Compound	Symmetry	Theory	Result
monoclinic manganese zirconium telluride (MnZrTe₄)	P2/m, #10	r2SCAN + spin-orbit coupling	Mn orbital moment for magnetization along the b axis 0.061 Bohr magnetons
hexagonal V-Zn-Ga compound VZnGa	P6₃/mmc, #194	r2SCAN+D3(BJ)	formation energy per atom -0.12 eV/atom